Calculated properties

At the r²SCAN shifted to the HSE06 gap level, Pb2Cu7(AsO4)6 in P-1 shows a threshold energy for direct absorption of 1 per micrometer of 3.44 eV, a computed optical absorption onset relative to Eg of 0.09 eV, a threshold energy for direct absorption of 10 per micrometer of 3.69 eV, a 589 nm absorption coefficient due to k-conserving transitions of 0.00 per μm and a limiting efficiency of a 0.5-micrometre-thick solar cell based on the direct absorption spectrum of 1.4 %.
At the hybrid DFT (HSE06) level, triclinic C16H15ClN2O6 in P-1 shows a computed electronic band gap of 2.4 eV.
According to DFT (r2SCAN), orthorhombic SrBaGe3 in Cmmm has a Ge–Ge nearest-neighbor distance of 2.52 Å, a closest Sr–Ge contact distance of 3.37 Å and a closest Ba–Ge contact distance of 3.39 Å.
According to r²SCAN+rVV10, a (110)-oriented monoclinic lithium metavanadate surface in C2/c has a surface ionization potential (IP) of 8.6 eV.
According to DFT (r2SCAN), Ba2IrTaO6 in Fm-3m has a static εr of 19.
At the hybrid DFT (HSE06) level, Ca3Bi2Ge3O12 in Ia-3d shows a computed electronic band gap of 4.1 eV.
According to MACE-MPA-0 (machine-learned potential), rhombohedral HfCdZn3O6 in R3m has a volume per atom of 13 Å^3/atom.
At the r²SCAN+rVV10 level, tetragonal In11Te16 in P-4m2 shows a tellurium 5p band centre (filled states only, Fermi level at zero) of -2.83 eV.